formula  symmetry  functional  result
CoIrNi2Cu8  I4/mmm, #139  r²SCAN+rVV10  unit cell volume 273.1 Å³; number of atoms in the cell 24; volume per atom 11.38 Å³
Al3BP3As  Pmm2  LDA  volume of the unit cell 144.5 Å³; number of atoms in the cell 8
ordered Mg0.5Hg0.25Cd0.25Te  P3m1, #156  mBEEF  cell volume V 275.4 Å³; number of atoms in the cell 8
ordered Mg0.25Cd0.75Te0.25S0.75  Cm, #8  HSE06  unit cell volume 431.9 Å³; number of atoms in the cell 16
GaAl2Ge  R3m, #160  r2SCAN  cell volume (hexagonal axes, Z = 3) 226.0 Å³
BaSrAu3  Amm2  PBEsol  unit cell volume 557.4 Å³; number of formula units Z 4
Sr6MgCdIr2O12  R32, #155  MACE-MPA-0 (machine-learned potential)  unit cell volume (hexagonal axes) 953.4 Å³; number of formula units Z 3
CuAu-I ordered InGaAs2  P-4m2  vdW-DF2  cell volume 117.7 Å³; number of formula units Z 1; volume per atom 29.42 Å³
zinc-blende SnGe  -  SevenNet-l3i5 (machine-learned potential)  unit cell volume 231.4 Å³; number of formula units Z 4
Tl4Ce3MnSe8  R-3m  r²SCAN+rVV10  unit-cell volume (hexagonal axes) 1399 Å³; number of formula units Z 3
Li2BeSi  F-43m  LDA  unit-cell volume (16 atoms) 177.6 Å³
Ge3Se5F2  I-4  HSE06+D3  conventional cell volume 1880 Å³; number of atoms in the cell 80; volume per atom 23.50 Å³